First-principles data

1. monoclinic RbLiLaBr5 (space group C2/c, monoclinic): r2SCAN+rVV10 hole band mass in a direction inclined at 11° to [100] 5.7 m0, hole effective mass along the b axis 5.7 m0, effective mass of holes at 11° to the ab-plane normal 7.9 m0
2. monoclinic ordered MgSiAs1.5P0.5 (space group C2, monoclinic): HSE06 with spin–orbit coupling intrinsic conductivity per unit relaxation time (σ/τ) at T = 900 K 5.5e-05 ×10¹⁸ per Ω m s
3. UPd2Ga2 (space group I4/mmm): HSE06 hybrid DFT atomic volume 19 Å^3/atom
4. cubic Ba4As2Se (space group Fd-3m, cubic): r2SCAN+rVV10 atomic volume 45 Å^3/atom
5. orthorhombic Ca5Al2As6 (space group Pbam, orthorhombic): r2SCAN meta-GGA hole effective mass along the c axis 0.21 m0, hole effective mass along the b axis 1.6 m0, mh* (∥ a) 35 m0
6. orthorhombic BaBi4Sn4O15 (space group Cmc2_1, orthorhombic): HSE06 hybrid DFT computed bandgap energy 2.2 eV
7. orthorhombic ordered Sr0.75Ca0.25O (space group Cmmm, orthorhombic), Sr vacancy, 2a (0, 0, 0): r2SCAN with HSE06 band edges (remark: further charges may be stable) ZPL energy for electron capture by the -1 charge state 3.66 eV, reorganization energy for electron capture by the q = -1 defect 0.81 eV, mean phonon energy ħω for electron capture at q = -1 42 meV, lower bound on the Huang–Rhys factor S for electron capture in charge state -1 19.4, classical electron capture barrier for charge state -1 2.50 eV, peak emission energy Eem for electron capture at charge -1 (if radiative) 2.85 eV
8. tetragonal Mn4Co5 (space group I4/mmm, tetragonal), +3.6% axial strain in the [100] direction: r2SCAN+rVV10 net spin moment 2.5 μB per atom
9. orthorhombic La2UN4 (space group Pbam, orthorhombic): r2SCAN meta-GGA principal EFG component Vzz at the La site -11.5 ×10²¹ V/m², asymmetry parameter of the electric field gradient at La 0.28, magnitude of CQ(La) 57.1 MHz, position of the highest-frequency peak in the lanthanum NQR spectrum 12.1 MHz, principal EFG component Vzz at the U site -49.6 ×10²¹ V/m², asymmetry parameter of the electric field gradient at U 0.76
10. orthorhombic Cd(SH)Cl (space group Pmn2_1, orthorhombic): r2SCAN meta-GGA principal EFG component Vzz at the Cd site -3.04 ×10²¹ V/m², asymmetry parameter of the electric field gradient at Cd 0.70, principal EFG component Vzz at the H site 2.04 ×10²¹ V/m², asymmetry parameter of the electric field gradient at H 0.02, magnitude of CQ(H) 0.141 MHz, position of the highest-frequency peak in the hydrogen NQR spectrum 0.106 MHz
11. tetragonal Ca2AgIn5 (space group I4/mmm, tetragonal): r2SCAN meta-GGA reflectivity (450 nm) 80 %, reflectivity (550 nm) 82 %, reflectivity (633 nm) 82 %, reflectivity (650 nm) 82 %
12. WCo7 (space group Fm-3m): r2SCAN meta-GGA density of states at the Fermi level 0.90 per eV per atom